compound & symmetry & system & theory & result \\
\hline
MoV₂TaO₆ & R3 & - & SevenNet-l3i5 (machine-learned potential) & volume 12.0 Å³ per atom \\
γ-CdO₂H₂ & - & - & r2SCAN & mean electron effective mass 0.34 electron masses \\
Eu₃RbF₁₀ & Fm3̄m & 300 K & r2SCAN & frequency below which heat is carried in 100 nm grains (50%) 47 cm-1; frequency below which heat is carried in 100 nm grains (90%) 179 cm-1 \\
Ga₃Rh & Cmcm & - & r2SCAN & bulk modulus 113 GPa \\